Computed values

| Compound | Theory | Result |
|---|---|---|
| cubic ZrMo2(111)/trigonal HfS2(0001) | r2SCAN+rVV10 | shortest interfacial contact distance 2.43 Å; interface dipole -1.76 eV |
| P63/mmc Zr(10-11) on Pnma SrIn2O4(100) | r2SCAN+rVV10 | shortest interfacial contact distance 2.04 Å; interface dipole 0.33 eV |
| 1T'-MoTe2(001)/cubic PbSe(100) | r2SCAN+rVV10 | shortest interfacial contact distance 3.59 Å; interface dipole 0.202 eV |
| C15 YPt2(100)/orthorhombic AlInN2(010) [wurtzite (10-10)] | r2SCAN+rVV10 | shortest interfacial contact distance 2.13 Å; interface dipole -1.30 eV |
| hexagonal AlB2(10-12)/cubic InP(100), fit 2 | r2SCAN+rVV10 | shortest interfacial contact distance 2.00 Å; interface dipole -0.784 eV |
| rhombohedral Ti8C5(0001)/rhombohedral Sb2TeSe2(0001) | r2SCAN+rVV10 | shortest interfacial contact distance 2.67 Å |
| Fm-3m HoTe(100) on F-43m InP(110) | r2SCAN+rVV10 | shortest interfacial contact distance 2.73 Å; interface dipole -1.22 eV |
| cubic Cu3TaS4(100)/rock-salt LuN(100) | r2SCAN+rVV10 | shortest interfacial contact distance 1.86 Å |
| hexagonal Ti(10-11)/monoclinic BeP2(110) | r2SCAN+rVV10 | shortest interfacial contact distance 2.32 Å; interface dipole -0.98 eV |
| cubic TaC(100)/tetragonal HfO2(001) | r2SCAN+rVV10 | shortest interfacial contact distance 2.09 Å; interface dipole -0.663 eV |
| tetragonal Cr5B3(101)/orthorhombic Na2PtO2(010) | r2SCAN+rVV10 | shortest interfacial contact distance 1.36 Å; interface dipole 2.02 eV |
| tetragonal TiAl(110)/cubic NaF(100) | r2SCAN+rVV10 | shortest interfacial contact distance 2.05 Å; interface dipole 2.11 eV |